DFT results

| Compound | Symmetry | System | Theory | Remark | Result |
|---|---|---|---|---|---|
| AsCu2NaSe4 | I-42m, tetragonal | - | DFT-r2SCAN | - | energy of formation -0.38 eV/atom |
| lead-tin yellow type I (O4Pb2Sn) | P4_2/mbc, tetragonal | - | DFT-r2SCAN | - | mean Bader basin volume (Pb) 26.9 Å³; mean Bader basin volume (Sn) 10.2 Å³; mean Bader basin volume (O) 14.8 Å³ |
| GdMnSi | P4/nmm | -0.5% biaxial strain in the (100) plane | PBEsol+DMFT | 4f levels left out | calculated band gap 0.00 eV |
| BCa2FN2 | Pnma, orthorhombic | conduction electrons | r²SCAN with spin–orbit coupling | - | highest power factor over relaxation time (300 K) 12 ×10¹⁰ W/(m K² s); highest power factor over relaxation time (600 K) 32 ×10¹⁰ W/(m K² s); highest power factor over relaxation time (900 K) 51 ×10¹⁰ W/(m K² s) |
| Al5Pt3Sr2 | Ibam, orthorhombic | neutral point defect V(Sr), Sr-rich conditions | DFT-r2SCAN | - | defect formation energy 2.99 eV |
| RuTa3V2 | P4/mmm, tetragonal | - | DFT-r2SCAN | - | states at Fermi level with spin-orbit coupling 0.89 per eV per atom; cohesive energy with spin-orbit coupling 6.56 eV/atom |
| Cu4LaMg2Sm | P-6m2, hexagonal | [0001] axis strained uniaxially by +1% | DFT-HSE06 | - | calculated band gap 0.00 eV |
| half-Heusler LaPtBi | F-43m | - | r²SCAN+rVV10 | - | wavelength (dip in reflectance) 450 nm; reflectance (dip in reflectance) 28 % |
| CuSb (11-21) surface | P6_3/mmc, hexagonal | - | DFT-r2SCAN | - | work function 4.53 eV |
| CGe3Sc5 | P6_3/mcm, hexagonal | - | DFT-r2SCAN | - | electrons per atom (filled shells, C 2p) 3.4; band centre from the Fermi level (filled shells, C 2p) -2.21 eV |
| BiO6Re2 | C2/c, monoclinic | - | DFT-r2SCAN | - | states at Fermi level with spin-orbit coupling 0.28 per eV per atom |
| MoP | Pnma, orthorhombic | - | DFT-r2SCAN | - | phonon energy below which half of the resistivity at 77 K lies 19 meV |
| AgAlTe2 | I-42d, tetragonal | - | DFT-r2SCAN | - | electronic permittivity by r2SCAN 7.58 |
| In5MgSn | P4/mmm, tetragonal | - | DFT-r2SCAN | - | interband ε2 (3 eV) 6.5; interband ε2 (5 eV) 1.5 |
| Fe(110)/Pt2Si(112) (ThH2 type) interface | - | - | r²SCAN+rVV10 | - | work of separation 4.16 J/m²; work of adhesion (at most twice the metal's surface energy) 4.16 J/m²; contact angle 62 degrees; spacing 2.05 Å |
| Ag2S3Si | P2_1/c, monoclinic | - | r²SCAN+D4 | - | shear modulus 15 GPa; Young's modulus 39 GPa |